Calculated properties

[r2SCAN with HSE06 band edges] zirconium(IV) oxide (P4_2/nmc), lithium at an interstitial site (remark: further charges may be stable): zero-phonon energy for hole capture at a centre of charge 0 = 5.48 eV, lattice relaxation energy for hole capture by the 0 charge state = 0.86 eV, average phonon energy for hole capture in charge state 0 = 70 meV, HR factor S, lower limit (h⁺ capture, charge state 0) = 12.4, classical barrier for nonradiative hole capture in charge state 0 = 6.18 eV, luminescence peak if a centre of charge 0 captures a hole radiatively = 4.61 eV
[DFT-r2SCAN] barium gold nitride (Ba2AuN2) (C2/c): net magnetic moment μ = 0.1 Bohr magnetons per atom
[rVV10] lithium lanthanum iron oxide (LiLa2FeO6) (R-3) (remark: not the ground state): maximum local spin moment = 2.269 Bohr magnetons
[DFT-r2SCAN] barium beryllium telluride (BaBeTe2) (I-42d): mass density = 5.29 g/cm^3, signed distance to the hull of all other phases (positive above) = 139 meV per atom, crystal binding energy relative to isolated atoms = 3.75 eV/atom
[DFT-r2SCAN] InSn3 intermetallic (I4/mmm): mean In Bader volume = 24.9 Å³, mean Sn Bader volume = 27.8 Å³
[DFT-HSE06] hafnium titanium sulfide (Hf2TiS6) (C2/m), titanium self-interstitial (remark: further charges may be stable): charge-state transition level (+1/0) referenced to the VBM = 1.31 eV, charge-state transition level (+1/0) under the CBM = 0.00 eV
[r2SCAN+rVV10] SrHf4Se8 (R-3m): DOS at the Fermi level (SOC included) = 0.32 per eV per atom
[DFT-r2SCAN] Ti5TaRh4 intermetallic (P4/mmm): mean imaginary dielectric constant ε₂ due to interband transitions at wavelengths of 800 to 2500 nm = 43
[DFT-r2SCAN] MnRh2Ga4 intermetallic (P4/mmm): elastic stiffness constant C11 = 239 GPa, elastic stiffness constant C12 = 53.7 GPa, elastic stiffness constant C13 = 132 GPa, elastic stiffness constant C33 = 187 GPa, elastic stiffness constant C44 = 76.4 GPa, elastic stiffness constant C66 = 10.1 GPa
[r2SCAN+U] ordered In0.5Ga0.5VO3 (Ibca): formation energy from the elements = -2.2 eV/atom
[DFT-r2SCAN] TmV6Sn6 intermetallic (P6/mmm): ε_2 at 3 eV excluding the intraband (Drude) term = 14, ε_2 at 5 eV excluding the intraband (Drude) term = 14
[DFT-r2SCAN] strontium europium uranium oxide (SrEu2UO6) (P2_1/c): occupation n_5f per U atom = 2.6, centre of gravity of the occupied U 5f states with respect to the Fermi energy = -2.34 eV, occupation n_2p per O atom = 4.8, centre of gravity of the occupied O 2p states with respect to the Fermi energy = -3.80 eV
[DFT-r2SCAN] FeZn intermetallic (P4/mmm): bulk elastic modulus = 139 GPa
[PET-MAD-S 1.6 (machine-learned potential)] In3BP4 (R3m) (remark: without LO-TO splitting): ω_max(Γ) = 711 1/cm
[r2SCAN+rVV10] Sr2GaSiP (P2_1/m): B/G ratio = 1.72, longitudinal elastic wave velocity (v_l) = 4.49 km s⁻¹, shear wave velocity = 2.57 km s⁻¹, v_m = 2.86 km s⁻¹, θ_D = 281 K, minimal lattice thermal conductivity (k_min) = 0.58 W/m-K
[HSE12s] RaAg2SiS4 (I222): calculated band gap = 2.1 eV